Task: estimate the r2SCAN+rVV10 result for (SiO2)0.656(GeO2)0.318(P2O5)0.026 glass (remark: a learned potential made the glass; the cells have voids).
Answer: specific heat capacity in the harmonic approximation at 100 K 0.243 J g⁻¹ K⁻¹, specific heat capacity in the harmonic approximation at 150 K 0.369 J g⁻¹ K⁻¹, specific heat capacity in the harmonic approximation at 200 K 0.473 J g⁻¹ K⁻¹, specific heat capacity in the harmonic approximation at 250 K 0.559 J g⁻¹ K⁻¹, specific heat capacity in the harmonic approximation at room temperature 0.631 J g⁻¹ K⁻¹ and specific heat capacity in the harmonic approximation at 400 K 0.739 J g⁻¹ K⁻¹

Task: estimate the DFT-r2SCAN result for Sc6Ge2TeS3 (C2/m).
Answer: mean interband ε″ (800–2500 nm) 12

Q: What does DFT-r2SCAN give for CuGaSeS (Cc)?
A: The root-mean-square displacement of selenium atoms along a at 298 K is 0.090 Å, the rms displacement of Se along the b axis at 298 K is 0.089 Å, the Se c-axis RMS displacement at 298 K is 0.095 Å, the root-mean-square displacement of sulfur atoms along a at 298 K is 0.091 Å, the rms displacement of S along the b axis at 298 K is 0.090 Å and the S c-axis RMS displacement at 298 K is 0.089 Å.

Task: estimate the DFT-r2SCAN result for Zr2AlAs (Amm2).
Answer: elastic stiffness constant C44 66.0 GPa, elastic stiffness constant C55 60.9 GPa and elastic stiffness constant C66 129 GPa

Task: estimate the DFT-r2SCAN result for Ba8Au2In3 (Cmmm).
Answer: Fermi-level DOS projected onto Ba 5d orbitals (per eV per Ba atom) 0.92, Fermi-level DOS projected onto Au 5d orbitals (per eV per Au atom) 0.054, Fermi-level DOS projected onto In 5s orbitals (per eV per In atom) 0.035 and Fermi-level DOS projected onto In 5p orbitals (per eV per In atom) 0.93

Q: What does r2SCAN+U+rVV10 shifted to the HSE06 gap give for KNaMnCl4 (P21/m)?
A: The photon energy hν at the 1 per micron onset of direct absorption is 5.66 eV, the calculated onset energy in excess of the band gap Eg is 0.36 eV, the photon energy hν at the 10 per micron onset of direct absorption is 6.56 eV, the optical absorption coefficient for vertical transitions at a wavelength of 589 nm is 0.00 per μm and the η_max of an ideal 0.5 μm thick solar cell (direct transitions only) is 0.0 %.

Task: estimate the DFT-r2SCAN result for La6CoZn2 (P-62m).
Answer: Drude plasma frequency 2.53 eV, rms electron group velocity at EF 2.48 ×10⁵ m/s, product of resistivity and mean free path 20.7 ×10⁻¹⁶ Ω m², lowest plasma frequency ωp 2.08 eV, maximum Drude plasma frequency 3.25 eV and product of resistivity and electron mean free path along the most favourable axis 12.1 ×10⁻¹⁶ Ω m²

Q: What does DFT-r2SCAN give for Ta2V3Ge (R-3m)?
A: The average QTAIM charge of Ta is 0.32 e, the average QTAIM charge of V is 0.22 e and the average QTAIM charge of Ge is -1.29 e.

Q: What does DFT-r2SCAN give for La2Pt4AgZn3 (P-4m2)?
A: The density of states at the Fermi level with spin-orbit coupling is 0.44 per eV per atom.

Task: estimate the HSE06+D3(BJ) result for C4H4N6S2 (C2/c) (at 4 gigapascals).
Answer: electron effective mass m* 3.33 mₑ

Task: estimate the r2SCAN+SOC result for the point defect Ge_C in LaCo3CuC (P6/mmm) (1 out of 6).
Answer: substitution energy 1.76 eV

Task: estimate the DFT-r2SCAN result for SrCoZr2N4 (Cmcm).
Answer: elastic stiffness constant C11 345 GPa, elastic stiffness constant C12 91.7 GPa, elastic stiffness constant C13 79.7 GPa, elastic stiffness constant C22 349 GPa, elastic stiffness constant C23 97.5 GPa and elastic stiffness constant C33 310 GPa

Q: What does r2SCAN+rVV10 give for C10H16Cl2N4O8 (P-1)?
A: The energy above the hull (EAH) is 593 meV atom⁻¹, the cohesive energy is 4.15 eV atom⁻¹ and the density is 1.77 g/cc.

Task: estimate the HSE06 + SOC result for holes in MgGa2Se2S2 (R-3m).
Answer: thermopower S with 1e+18 carriers/cm³ at room temperature 621 μV/K, thermopower S with 1e+19 carriers/cm³ at room temperature 425 μV/K, thermopower S with 1e+20 carriers/cm³ at room temperature 247 μV/K and thermopower S with 1e+21 carriers/cm³ at room temperature 96 μV/K

Task: estimate the DFT-HSE06 result for BaSrAl4O8 (P1).
Answer: electron effective mass m* 0.43 mₑ

Task: estimate the r2SCAN+rVV10 result for the osmium tetrabromide(011) surface (Pbca) (top layer Br (out of OsBr3), then Br (out of OsBr3), OsBr2 (out of OsBr3), Br, OsBr2 (out of OsBr3) and Br, from the bulk band edges).
Answer: CBM depth below vacuum 5.86 eV

Task: estimate the DFT-r2SCAN result for dicalcium aluminate (Ima2) (remark: signs depend on the cell's orientation).
Answer: second-order non-linear optical coefficient d33 0.41 pm/V, second-order non-linear optical coefficient d32 -0.22 pm/V and second-order non-linear optical coefficient d31 -0.16 pm/V

Q: What does MACE-MPA-0+D3(BJ) (machine-learned potential) give for COSe (R3m) (at the lattice parameters of COS)?
A: The C11 is 15.38 GPa, the C12 is 12.45 GPa, the C13 is 6.48 GPa, the C33 is 27.40 GPa and the C44 is -0.22 GPa.

Q: What does r2SCAN+D3(BJ) give for copper(III) fluoride (C2/m) (+4.5% [010]/[001] shear strain)?
A: The highest spin magnetic moment among all atomic sites is 1.124 μ_B, the 50th-percentile optical transition energy is 3.580 eV, the E_strain is 0.933 meV atom⁻¹ and the shear component of the stress tensor is 0.548 GPa.

Task: estimate the DFT-r2SCAN result for BeCdSi2As4 (I-4).
Answer: compression modulus 75 GPa

Task: estimate the r2SCAN+rVV10 result for dysprosium(III) bromide (C2/m).
Answer: effective hole mass along a direction tilted 2° from the normal to the a–b plane 0.75 mₑ, hole effective mass at 2° from the a axis 3.3 mₑ and hole mass along the b-axis 6.2 mₑ

Q: What does DFT-r2SCAN give for BaAgIn2Ga (I4mm)?
A: The Im ε_inter at ħω = 0.5 eV is 20, the Im ε_inter at ħω = 0.75 eV is 15, the Im ε_inter at ħω = 1 eV is 19, the Im ε_inter at ħω = 1.25 eV is 25, the Im ε_inter at ħω = 1.5 eV is 28 and the Im ε_inter at ħω = 2 eV is 17.

Q: What does r2SCAN+rVV10 give for C19H14O4 (P-1)?
A: The calculated Eg^dir is 2.87 eV.

Q: What does r2SCAN+rVV10 give for I4/mmm Bi2O2Te(103) on F-43m InP(110)?
A: The separation work is 0.683 J m⁻² and the shortest film–substrate distance is 2.22 Å.